With r²SCAN+U+rVV10, we obtain for monoclinic Ni(NO3)2·2H2O (P2_1/c, No. 14) an rms vibrational amplitude of Ni in the a direction at 298 K of 0.093 Å, a b-axis RMS displacement of Ni at 298 K of 0.098 Å, an rms displacement of Ni along c at 298 K of 0.091 Å, an rms vibrational amplitude of N in the a direction at 298 K of 0.103 Å, a b-axis RMS displacement of N at 298 K of 0.106 Å and an rms displacement of N along c at 298 K of 0.098 Å.